Simulation summary

Within DFT-HSE06, AuRhSr2N (P4/mmm) is found to have a volume of the conventional unit cell (Z = 1) of 110.1 Å³. Within DFT-r2SCAN, RuSbP (P21/c) is found to have a volume of the conventional unit cell of 224.0 Å³ and a number of atoms in the cell of 12. GaPtZr (P63/mmc) was studied in rev-vdW-DF2, where its volume of the conventional unit cell equals 103.8 Å³, its number of atoms in the cell equals 6 and its volume per atom equals 17.31 Å³. Within MACE-MPA-0 (machine-learned potential), Y2S2Te (I4/mmm) is found to have a volume of the conventional unit cell (Z = 2) of 276.9 Å³. Within PBE0, beta-Si3N4 (P63/m) is found to have a volume of the conventional unit cell (Z = 2) of 144.8 Å³. Within PET-MAD-S 1.6 (machine-learned potential), NaSbN2 (I-42d) is found to have a volume of the conventional unit cell (Z = 4) of 249.0 Å³. hP12-WB2 was studied in DFT-r2SCAN, where its volume of the conventional unit cell equals 109.6 Å³ and its number of formula units Z equals 4. In2AuBaGe (Fmm2) was studied in PET-OMat-S (machine-learned potential), where its volume of the conventional unit cell (Z = 4) equals 534.3 Å³ and its volume per atom equals 26.71 Å³. Pt9Cr2Mg (P4/mmm) was studied in DFT-r2SCAN, where its volume of the conventional unit cell equals 179.0 Å³ and its number of atoms in the cell equals 12. γ2′-CdAu was studied in DFT-PBEsol, where its volume of the conventional unit cell equals 72.97 Å³ and its number of formula units Z equals 2. SnBaTeO6 (P-31c) was studied in DFT-r2SCAN, where its volume of the conventional unit cell (Z = 2) equals 286.7 Å³. Within r2SCAN+SOC, Sn3Zn2Ba (P6/mmm) is found to have a volume of the conventional unit cell of 160.0 Å³ and a number of formula units Z of 1. AuCa2Ge2 (C2/m) was studied in DFT-PBEsol, where its volume of the conventional unit cell equals 440.0 Å³ and its number of atoms in the cell equals 20. ordered InSe0.25S0.75 (P-3m1) was studied in PBE+D3(BJ), where its volume of the conventional unit cell equals 433.7 Å³, its number of atoms in the cell equals 16 and its volume per atom equals 27.10 Å³. Al4P3As (I-42m) was studied in DFT-r2SCAN, where its volume of the conventional unit cell equals 336.7 Å³ and its number of formula units Z equals 2. Within r2SCAN+rVV10, Pb2NaSbTe4 (C2/m) is found to have a volume of the conventional unit cell of 522.2 Å³, a number of atoms in the cell of 16 and a volume per atom of 32.64 Å³.